DFT results

crystal & space group & theory & attenuation length at a wavelength of 30.4 nm from time-dependent DFT [nm] & attenuation length at a wavelength of 58.4 nm from time-dependent DFT [nm] & reflectance at a wavelength of 30.4 nm from time-dependent density functional theory [%] & reflectance at a wavelength of 58.4 nm from time-dependent density functional theory [%] \\
\hline
Hf$_3$SnC (hafnium tin carbide) & No. 63 & r²SCAN & 7.0 & 25.0 & 2.95 & 4.4 \\